{"formula": "triclinic As1 Nb1 P1", "sg": "P-1, #2", "xc": "TM", "average volume per atom [Å³/atom]": 16.8}
{"formula": "Mg5In8Sn", "sg": "I-4", "xc": "r²SCAN", "mean atoms-in-molecules (AIM) basin volume for Mg [Å3]": 8.8, "mean atoms-in-molecules (AIM) basin volume for In [Å3]": 35.2, "mean atoms-in-molecules (AIM) basin volume for Sn [Å3]": 29.4}
{"formula": "WZ aluminium arsenide", "case": "Al on the As site (AlAs)", "xc": "r2SCAN with HSE06 band edges", "charge-state transition level (+2/+1) referenced to the VBM [eV]": 0.00, "charge-state transition level (+2/+1) under the CBM [eV]": 2.39, "charge-state transition level (+1/0) referenced to the VBM [eV]": 0.57, "charge-state transition level (+1/0) under the CBM [eV]": 1.82, "charge-state transition level (0/-1) referenced to the VBM [eV]": 1.06, "charge-state transition level (0/-1) under the CBM [eV]": 1.33}
{"formula": "monoclinic Ba1 Bi1 Pd2 Sn1", "sg": "P21/m, #11", "xc": "r2SCAN+rVV10", "stiffness matrix element C46 [GPa]": -13.1}